Simulation summary

- chalcopyrite CdGeAs2 (I-42d): optB88-vdW unit cell volume 428.4 Å³, number of formula units Z 4
- Zr2SiPb (Pmn21): PBE+rVV10L unit cell volume 170.7 Å³, number of atoms in the cell 8
- ZrPdGeSi (Pmn2_1): PBEsol unit cell volume 129.3 Å³, number of formula units Z 2
- GeSiB38As38 (P3): HSE06 unit cell volume 1073 Å³, number of atoms in the cell 78
- Ca2Si (Fm-3m): HSE06 unit cell volume (Z = 4) 369.4 Å³, volume per atom 30.79 Å³
- Ti6ZnC4 (Cmcm): r2SCAN unit cell volume (Z = 4) 524.0 Å³
- LaCo6As2 (P4/mmm): r2SCAN (remark: doubtful) unit cell volume (Z = 1) 134.5 Å³
- MnCoB (Fmmm): PBE unit cell volume (24 atoms) 212.2 Å³